Simulation summary

Q: What does HSE06 give for a La–F defect pair (La_Zr–F_O) in zircon (ZrSiO4)?
A: The (1+/0) level relative to the valence band maximum is 0.24 eV and the donor ionization energy (1+/0) is 6.21 eV.

Task: estimate the HSE06 result for Cd on the B site in h-BN.
Answer: acceptor ionization energy (0/1−) 2.44 eV and (0/1−) level's depth below the conduction band minimum 3.07 eV

Task: estimate the r2SCAN with HSE06 band edges result for a N interstitial in Sr2TaN3 (Cmc21).
Answer: acceptor ionization energy (0/1−) 2.00 eV and (0/1−) level's depth below the conduction band minimum 1.29 eV

Task: estimate the DD-RSH-CAM result for P on the O site in ZrO2 (Pca21) (site at 0.13 0.43 0.36, multiplicity 4, Wyckoff letter a) (remark: further charges may be stable).
Answer: (3+/1+) level relative to the valence band maximum 3.61 eV, (3+/1+) level's depth below the conduction band minimum 2.83 eV, (1+/1−) level relative to the valence band maximum 3.93 eV and (1+/1−) level's depth below the conduction band minimum 2.51 eV

Q: What does r2SCAN+rVV10 with HSE06 band edges give for Se on the Al site in Ag2Al2TeSe3 (C2) (remark: further charges may be stable)?
A: The (1+/0) level relative to the valence band maximum is 0.60 eV, the donor ionization energy (1+/0) is 1.59 eV, the acceptor ionization energy (0/1−) is 0.95 eV, the (0/1−) level's depth below the conduction band minimum is 1.25 eV, the (1−/3−) level relative to the valence band maximum is 2.00 eV and the (1−/3−) level's depth below the conduction band minimum is 0.19 eV.

Q: What does r2SCAN give for a La–F defect pair (La_Hf–F_O) in hafnon (HfSiO4)?
A: The (1+/0) level relative to the valence band maximum is -0.12 eV.

Task: estimate the r2SCAN with HSE06 band edges result for C on the As site in chalcopyrite GaAlAs2 (I-42d).
Answer: acceptor ionization energy (0/1−) 0.05 eV and (0/1−) level's depth below the conduction band minimum 2.03 eV

Q: What does HSE06 give for a vacancy on the As sublattice in pyrite-type PtAs2?
A: The acceptor ionization energy (0/1−) is 0.48 eV and the (0/1−) level's depth below the conduction band minimum is 0.13 eV.

Task: estimate the HSE06 result for a Bi interstitial in rhombohedral BiAlO3 (R3c) (remark: further charges may be stable).
Answer: (3+/1+) level relative to the valence band maximum 3.07 eV, (3+/1+) level's depth below the conduction band minimum 1.07 eV, (1+/1−) level relative to the valence band maximum 3.45 eV and (1+/1−) level's depth below the conduction band minimum 0.69 eV

Q: What does HSE06 give for Sb on the Zn site in Li3Zn2SbO6 (C2/m)?
A: The (3+/1+) level relative to the valence band maximum is 2.92 eV and the (3+/1+) level's depth below the conduction band minimum is 1.63 eV.

Task: estimate the HSE06 result for a Mg–Ge defect pair (Mg_Ga–Ge_Ga) in β-Ga2O3.
Answer: (1+/0) level relative to the valence band maximum 0.47 eV and donor ionization energy (1+/0) 3.71 eV

Q: What does HSE06 give for a N–B defect pair (N_O–B_Mg) in periclase (MgO) (remark: B_Mg–N_O(+4) has rearranged away from the named sites; B_Mg–N_O(+4) may not be converged)?
A: The (4+/0) level relative to the valence band maximum is 1.35 eV and the (4+/0) level's depth below the conduction band minimum is 5.19 eV.